Simulation summary

r2SCAN meta-GGA gives the lithium strontium niobium nitride Li3SrNbN3 [R-3] an energy above hull of 58 meV/atom, a cohesive energy of 4.36 eV/atom and a density of 3.78 g/cm³.
r2SCAN+rVV10 predicts that C2H4LiNaO5 [P-1] has an energy above hull of 85 meV/atom, a cohesive energy of 4.54 eV/atom and a density of 1.76 g/cm³.
r2SCAN meta-GGA predicts that the potassium barium americium oxide K2BaAm2O7 [I4/mmm] has an energy above hull of 0.0 meV/atom, a cohesive energy of 4.90 eV/atom, a density of 6.64 g/cm³ and a formation energy with spin-orbit coupling of -2.652 eV/atom.
r2SCAN+rVV10 predicts that RhTe6Br3 [R-3c] has an energy above hull of 0.0 meV/atom, a cohesive energy of 2.88 eV/atom, a density of 5.96 g/cm³ and a formation energy with spin-orbit coupling of -0.342 eV/atom.
r2SCAN meta-GGA gives the sodium thorium molybdenum oxide Na4ThMo4O16 [I4_1/a] an energy above hull of 0.0 meV/atom, a cohesive energy of 5.60 eV/atom, a density of 4.15 g/cm³ and a formation energy with spin-orbit coupling of -2.469 eV/atom.
r2SCAN+rVV10 gives C18H42N4O4 [P-1] an energy above hull of 53 meV/atom, a cohesive energy of 4.26 eV/atom and a density of 1.24 g/cm³.
r2SCAN+rVV10 predicts that Ag2ZnBr2Cl2 [Pmn21] has an energy above hull of 54 meV/atom, a cohesive energy of 2.75 eV/atom and a density of 4.68 g/cm³.
r2SCAN+rVV10 predicts that C13H19AlCl2N2 [C2/c] has an energy above hull of 137 meV/atom, a cohesive energy of 4.59 eV/atom and a density of 1.31 g/cm³.